Simulation summary

According to r²SCAN, BrClEu2F2 (P4mm) (at 300 K) has a wavenumber below which modes carry 50% of the heat in a polycrystal with 100 nm grains of 57 cm-1 and a wavenumber below which modes carry 90% of the heat in a polycrystal with 100 nm grains of 230 cm-1.

According to r²SCAN, the sodium neodymium sulfide NaNdS2 (R-3m) (at 600 K) has a wavenumber below which modes carry 50% of the heat in a polycrystal with 100 nm grains of 71 cm-1 and a wavenumber below which modes carry 90% of the heat in a polycrystal with 100 nm grains of 129 cm-1.

According to r²SCAN, Ba2NbWN5 (Cmc21) (at 600 K) has a wavenumber below which modes carry 50% of the heat in a polycrystal with 100 nm grains of 68 cm-1 and a wavenumber below which modes carry 90% of the heat in a polycrystal with 100 nm grains of 335 cm-1.

According to r²SCAN+U, the indium tin molybdenum oxide InSnMoO6 (P4_2nm) (at 300 K) has a wavenumber below which modes carry 50% of the heat in a polycrystal with 100 nm grains of 103 cm-1 and a wavenumber below which modes carry 90% of the heat in a polycrystal with 100 nm grains of 226 cm-1.

At the r²SCAN level, half-Heusler CoHfSb (at 600 K) shows a wavenumber below which modes carry 50% of the heat in a polycrystal with 100 nm grains of 96 cm-1 and a wavenumber below which modes carry 90% of the heat in a polycrystal with 100 nm grains of 172 cm-1.

According to r²SCAN+rVV10, actinium chloride (P6_3/m) (at 300 K) has a wavenumber below which modes carry 50% of the heat in a polycrystal with 100 nm grains of 46 cm-1 and a wavenumber below which modes carry 90% of the heat in a polycrystal with 100 nm grains of 135 cm-1.

At the r²SCAN level, half-Heusler RuTeZr (at 600 K) shows a wavenumber below which modes carry 50% of the heat in a polycrystal with 100 nm grains of 102 cm-1 and a wavenumber below which modes carry 90% of the heat in a polycrystal with 100 nm grains of 169 cm-1.

According to r²SCAN+U, Ni2O6SrTe (R3) (at 600 K) has a wavenumber below which modes carry 50% of the heat in a polycrystal with 100 nm grains of 59 cm-1 and a wavenumber below which modes carry 90% of the heat in a polycrystal with 100 nm grains of 160 cm-1.